DFT results

| Crystal | Space group | Case | Theory | Remark | E_f [eV] |
|---|---|---|---|---|---|
| Hf5Mo5Ge6 (hafnium molybdenum germanide) | No. 150 | neutral molybdenum-on-hafnium antisite defect (8-fold site), 32 atoms per supercell, pure elements as reference | DFT-r2SCAN | - | 1.03 |
| IrPt3Ge4 (iridium platinum germanide) | No. 6 | neutral iridium-on-platinum antisite defect (site 2 of 3), 32 atoms per supercell, pure elements as reference | DFT-r2SCAN | - | 0.11 |
| InGa5Al2Sb8 (indium gallium aluminum antimonide) | No. 1 | neutral missing antimony atom (site 1 of 8), 32 atoms per supercell, pure elements as reference | PET-OMat-S (machine-learned potential) | - | 2.55 |
| intermetallic Ag9Al2Sn | No. 123 | neutral tin-on-aluminum antisite defect, 24 atoms per supercell, pure elements as reference | DFT-r2SCAN | - | 0.39 |
| Sc5Co2Ag | Fmmm | neutral Sc-on-Co antisite, 32-atom cell, from the pure elements | DFT-PBEsol | - | 2.14 |
| FeCoP4 | P2/m | neutral Fe vacancy, 24-atom cell, from the pure elements | DFT-PBEsol | - | 3.54 |
| In3Ga2Al2As7 (indium gallium aluminum arsenide) | No. 1 | neutral arsenic-on-gallium antisite defect (site 2 of 2), 28 atoms per supercell, pure elements as reference | DFT-PBEsol | - | 1.86 |
| Ge2Si3C2 | Cm | neutral Ge vacancy (site 3 of 4), 42-atom cell, from the pure elements | DFT-PBEsol | - | 4.28 |
| TiSn2TaSe8 | C2/m | neutral Se vacancy (site 1 of 4), 24-atom cell, from the pure elements | r²SCAN+D3(BJ) | - | 1.64 |
| Sr2RhZn | R3m | neutral Zn vacancy, 28-atom cell, from the pure elements | MS-B86bl | doubtful: it includes the strain energy of another functional's geometry | 1.46 |
| Mg3Hf3Zr | P63/m | neutral Mg vacancy, 28-atom cell, from the pure elements | DFT-r2SCAN | - | 1.89 |
| PdNb2S2Se4 | No. 12 | neutral sulfur-on-selenium antisite defect (next to 2 Nb and 1 Pd), 27 atoms per supercell, pure elements as reference | DFT-PBEsol | doubtful: it includes the strain energy of another functional's geometry | -0.29 |
| LaFeSi3 (lanthanum iron silicide) | No. 107 | neutral missing lanthanum atom, 25 atoms per supercell, pure elements as reference | PET-OMat-S (machine-learned potential) | - | 4.63 |
| ThHfN2 (thorium hafnium nitride) | No. 166 | neutral missing nitrogen atom, nitrogen chemical potential at its upper limit | DFT-r2SCAN | - | 4.08 |
| VB2F8 | C2/m | neutral F interstitial, 33-atom cell, from the pure elements | rVV10 | - | -2.78 |
| InGa3P2As2 | No. 25 | neutral missing arsenic atom (next to 4 Ga), 32 atoms per supercell, pure elements as reference | PBEsol+D3 | doubtful: it includes the strain energy of another functional's geometry | 3.31 |